According to HSEsol, H2Pr (Fm-3m) has a unit cell volume (12 atoms) of 166.9 Å³. At the r²SCAN level, Co12Ni9Te4 (P4mm) shows a cell volume V of 339.8 Å³ and a number of formula units Z of 1. At the TPSS level, Lu3MgN (Pm-3m) shows a unit cell volume of 95.36 Å³, a number of formula units Z of 1 and a volume per atom of 19.07 Å³. At the r²SCAN level, CaPPt (P-6m2) shows a cell volume V (Z = 1) of 59.76 Å³. According to PBEsol+D3(BJ), Sn2SSe3 (P3m1) (remark: doubtful: it relaxed to a cell whose proportions differ from the given one's by over 8%) has a unit-cell volume (12 atoms) of 279.3 Å³. At the PBEsol+D3 level, KLaS2 (R-3m) shows a unit cell volume (hexagonal axes) of 334.2 Å³, a number of formula units Z of 3 and a volume per atom of 27.85 Å³. At the GGA-PBE level, Fe3Ni7Pt2 (Pmmm) shows a cell volume (Z = 1) of 144.5 Å³ and a volume per atom of 12.04 Å³. At the r²SCAN level, EuYPd2 (Amm2) shows a unit cell volume (8 atoms) of 187.8 Å³. According to rVV10, FePdPt2 (Pmmm) has a unit cell volume of 60.70 Å³ and a number of formula units Z of 1. According to PET-OMat-S (machine-learned potential), Ru2Si2Yb (I4/mmm) has a conventional cell volume of 163.5 Å³, a number of atoms in the cell of 10 and a volume per atom of 16.35 Å³. According to GGA-PBEsol, Ru9Rh (P-6m2) has a conventional cell volume of 133.3 Å³, a number of formula units Z of 1 and a volume per atom of 13.33 Å³. At the HSE06 level, La4BiSbSe2 (P2/m) shows a cell volume V (Z = 1) of 254.3 Å³. According to HSE12s+SOC, Lu2Ni2Zn (Immm) has a conventional cell volume of 176.6 Å³, a number of atoms in the cell of 10 and a volume per atom of 17.66 Å³. At the r²SCAN+rVV10 level, MoRh (P4/mmm) shows a conventional cell volume of 28.75 Å³ and a number of atoms in the cell of 2. At the GGA-PBEsol level, Au2Pd2Zn (I4/mmm) shows a volume of the conventional unit cell (Z = 2) of 151.6 Å³. According to MEAM (force field), CrNi5 (P4/mmm) has a unit-cell volume (6 atoms) of 66.54 Å³. According to r²SCAN+SOC, SeSn6Te5 (C2/m) has a conventional cell volume of 754.2 Å³ and a number of atoms in the cell of 24. According to GGA-PBEsol, Ge2Ru3W (P4/mmm) has a unit cell volume of 82.47 Å³ and a number of atoms in the cell of 6. At the HSE06+D3(BJ) level, ClHSeZr (R3m) shows a unit cell volume (hexagonal axes, Z = 3) of 203.5 Å³ and a volume per atom of 16.96 Å³. According to PBE0, Al5Sb3Se3 (Pmm2) has a cell volume (Z = 1) of 312.4 Å³. At the GGA-PBEsol level, LuS2Ta (P-6m2) shows a unit cell volume (Z = 1) of 80.81 Å³. At the r²SCAN+rVV10 level, B3Ca4CuN6 (Im-3m) shows a cell volume (28 atoms) of 357.0 Å³. At the OFR2 level, CN3Zr4 (I4/mmm) shows a cell volume of 194.9 Å³ and a number of atoms in the cell of 16. According to r²SCAN+U, Cu2F8Hf (I422) has a volume of the unit cell of 279.4 Å³, a number of formula units Z of 2 and a volume per atom of 12.70 Å³. According to r²SCAN, GaNi2Ta3 (P-1) has a volume of the conventional unit cell of 1133 Å³, a number of formula units Z of 13 and a volume per atom of 14.53 Å³. At the GGA-PBEsol level, TiW7 (Im-3m) shows a conventional cell volume of 249.4 Å³, a number of formula units Z of 2 and a volume per atom of 15.59 Å³. At the r²SCAN+D4 level, AlLiTe2 (P3m1) shows a volume of the unit cell of 118.2 Å³, a number of formula units Z of 1 and a volume per atom of 29.56 Å³. According to GGA-PBE, GaSb has a unit cell volume of 239.9 Å³ and a number of atoms in the cell of 8. According to MACE-MPA-0 (machine-learned potential), NbO9Pb3TaZn (P3m1) has a volume of the conventional unit cell of 211.2 Å³ and a number of formula units Z of 1. According to PET-OMat-S (machine-learned potential), Al3Co (P63/mmc) has a unit cell volume of 113.2 Å³ and a number of atoms in the cell of 8. At the PET-OMat-S+D3(BJ) (machine-learned potential) level, BrH4N phase III shows a unit cell volume (Z = 2) of 130.2 Å³ and a volume per atom of 10.85 Å³. At the EAM (force field) level, Co2Pt3Ni (C2/m) shows a conventional cell volume (Z = 2) of 153.9 Å³.